* AgMgSn2Se4 (space group #10): r²SCAN E_above_hull 48 meV per atom, cohesive energy of the solid 3.26 eV atom⁻¹, N(EF) 0.18 per eV per atom, γ_band 3.44 mJ/(mol K²), density 6.03 g/cc, formation energy with SOC -0.597 eV atom⁻¹
* LiSr3Os2O9 (space group #164): r²SCAN E_above_hull 0.0 meV per atom, cohesive energy of the solid 5.46 eV atom⁻¹, N(EF) 0.25 per eV per atom, γ_band 8.7 mJ/(mol K²), density 7.22 g/cc, formation energy with SOC -2.209 eV atom⁻¹
* CaZn4 (space group #139): r²SCAN E_above_hull 85 meV per atom, cohesive energy of the solid 1.78 eV atom⁻¹, N(EF) 0.29 per eV per atom, γ_band 3.45 mJ/(mol K²), density 5.66 g/cc
* Ba2PdAg (space group #11): r²SCAN E_above_hull 1 meV per atom, cohesive energy of the solid 3.19 eV atom⁻¹, N(EF) 0.61 per eV per atom, γ_band 5.80 mJ/(mol K²), density 6.07 g/cc
* Ba2Pd6InSi (space group #166): r²SCAN E_above_hull 30 meV per atom, cohesive energy of the solid 4.24 eV atom⁻¹, N(EF) 0.77 per eV per atom, γ_band 18.1 mJ/(mol K²), density 7.77 g/cc
* Hf3Pt12Zn (space group #123): r²SCAN E_above_hull 0.0 meV per atom, cohesive energy of the solid 6.52 eV atom⁻¹, N(EF) 0.42 per eV per atom, γ_band 16.0 mJ/(mol K²), density 19.39 g/cc, formation energy with SOC -0.951 eV atom⁻¹
* Ba2MgSn (space group Fm-3m): r²SCAN E_above_hull 126 meV per atom, cohesive energy of the solid 2.72 eV atom⁻¹, N(EF) 0.18 per eV per atom, γ_band 1.72 mJ/(mol K²), density 4.44 g/cc, formation energy with SOC -0.464 eV atom⁻¹
* Ni6IrCu (space group #123): r²SCAN E_above_hull 27 meV per atom, cohesive energy of the solid 4.84 eV atom⁻¹, N(EF) 0.82 per eV per atom, γ_band 15.52 mJ/(mol K²), density 11.28 g/cc, formation energy with SOC 0.019 eV atom⁻¹
* Ta12P7 (space group #174): r²SCAN E_above_hull 47 meV per atom, cohesive energy of the solid 7.09 eV atom⁻¹, N(EF) 0.31 per eV per atom, γ_band 14.1 mJ/(mol K²), density 13.48 g/cc, formation energy with SOC -0.819 eV atom⁻¹
* PdBi3 (space group #204): r2SCAN+rVV10 E_above_hull 38 meV per atom, cohesive energy of the solid 3.15 eV atom⁻¹, N(EF) 0.51 per eV per atom, γ_band 4.76 mJ/(mol K²), density 10.26 g/cc, formation energy with SOC -0.085 eV atom⁻¹
* W2Fe3Ir4 (space group #12): r²SCAN E_above_hull 102 meV per atom, cohesive energy of the solid 6.65 eV atom⁻¹, N(EF) 0.64 per eV per atom, γ_band 13.50 mJ/(mol K²), density 17.35 g/cc, formation energy with SOC -0.157 eV atom⁻¹
* Ti2PdSn (space group #139): r²SCAN E_above_hull 5 meV per atom, cohesive energy of the solid 4.70 eV atom⁻¹, N(EF) 0.68 per eV per atom, γ_band 6.36 mJ/(mol K²), density 7.72 g/cc, formation energy with SOC -0.521 eV atom⁻¹